When Mg3AsP (R-3) is calculated with r²SCAN+rVV10, the calculated Kane energy at the minimum direct band gap is 0.00 eV and the calculated absorption onset offset E_onset − Eg is 0.62 eV.
We ran DFT (r2SCAN) on Na4BiH (Cmc2_1) and found that its calculated Kane energy at the minimum direct band gap is 1.76 eV and its calculated absorption onset offset E_onset − Eg is 0.33 eV.
We ran DFT (r2SCAN) on chalcopyrite BeSnAs2 (I-42d) (gap: HSE06, wavelength: 1550, thickness: 500) and found that its calculated Kane energy at the minimum direct band gap is 0.00 eV.
When Ge2SbTe3Cl (R3m) is calculated with r²SCAN+rVV10, the calculated Kane energy at the minimum direct band gap is 4.79 eV.
We ran r²SCAN+rVV10 on BaGe2Se5 (Fd-3m) and found that its calculated Kane energy at the minimum direct band gap is 0.00 eV.
We ran DFT (r2SCAN) on NaCu3S2 (Fd-3m) and found that its calculated Kane energy at the minimum direct band gap is 0.00 eV.
We ran r²SCAN+rVV10 on RbScSe4 (P4/nbm) and found that its calculated Kane energy at the minimum direct band gap is 0.00 eV.
We ran DFT (r2SCAN) on cubic double perovskite Sr2AlNbO6 and found that its calculated Kane energy at the minimum direct band gap is 0.00 eV.
When ScInOBr2 (Cmcm) is calculated with r²SCAN+rVV10, the calculated Kane energy at the minimum direct band gap is 2.00 eV.
When Sn4O(PO4)2 (I-4) is calculated with DFT (r2SCAN), the calculated Kane energy at the minimum direct band gap is 1.92 eV.
We ran r²SCAN+rVV10 on NaReP2 (P6_3/mmc) and found that its calculated Kane energy at the minimum direct band gap is 2.28 eV.
We ran r²SCAN+rVV10 on Na3AgS2 (Ibam) (gap: HSE06, wavelength: 2000, thickness: 500) and found that its calculated Kane energy at the minimum direct band gap is 0.00 eV.
We ran DFT (r2SCAN) on Ca11Si4O18S (I4/mmm) and found that its calculated Kane energy at the minimum direct band gap is 0.18 eV.
We ran DFT (r2SCAN) on KAg3Se2 (P-3m1) and found that its calculated Kane energy at the minimum direct band gap is 3.48 eV.
We ran DFT (r2SCAN) on NaInAl2S4 (P4/mcc) (gap: HSE06, wavelength: 589, thickness: 500) and found that its calculated Kane energy at the minimum direct band gap is 5.24 eV.
We ran DFT (r2SCAN) on CsZnAs (Imma) (gap: HSE06, wavelength: 589, thickness: 500) and found that its calculated Kane energy at the minimum direct band gap is 1.44 eV.
When Sr2MgP2 (P2_1/c) (gap: HSE06, wavelength: 589, thickness: 500) is calculated with r²SCAN+rVV10, the calculated Kane energy at the minimum direct band gap is 0.00 eV.
We ran DFT (r2SCAN) on Rb2AgAuH6 (I4/mmm) and found that its calculated Kane energy at the minimum direct band gap is 4.03 eV.
When Li2Ge3ON4 (Cm) (gap: HSE06, wavelength: 589, thickness: 500) is calculated with DFT (r2SCAN), the calculated Kane energy at the minimum direct band gap is 0.95 eV.
When KSn2Br5 (I4/mcm) is calculated with r²SCAN+rVV10, the calculated Kane energy at the minimum direct band gap is 0.00 eV.
When Sn2I3Br (R-3m) is calculated with r²SCAN+rVV10, the calculated Kane energy at the minimum direct band gap is 0.50 eV and the calculated absorption onset offset E_onset − Eg is 0.51 eV.